Computed values

crystal, space group, system, method, remark, Seebeck coefficient at 900 K (doping 1e+18 per cm³) [μV/K], Seebeck coefficient at 900 K (doping 1e+19 per cm³) [μV/K], Seebeck coefficient at 900 K (doping 1e+20 per cm³) [μV/K], Seebeck coefficient at 900 K (doping 1e+21 per cm³) [μV/K]
Cu2 Se3 Sn1 Te1 Zn1, Cm, positive charge carriers (holes), r2SCAN + SOC, "The undoped crystal's own electrons and holes change the coefficient by 10 μV/K or more up to 10¹⁹ per cm³ at 300 K, up to 10²⁰ at 600 K and up to 10²⁰ at 900 K, and the second set's often at heavier doping and lower temperature too. Those values, of which some even have their sign reversed, hang on the overlap, and on giving electrons and holes the same relaxation time. r2SCAN can close a real gap. HSE06 gives these bands a gap of 0.48 eV", -37, -23, 108, 139
C2H3KN8O2, P-1, conduction-band electrons, HSE06 + SOC, -, -739, -540, -342, -143
Al3 In1 P4, P-43m, positive charge carriers (holes), r2SCAN + SOC, -, 745, 547, 350, 164
C4H6N11NaO2, C2/c, positive charge carriers (holes), r2SCAN + SOC, -, 728, 530, 331, 129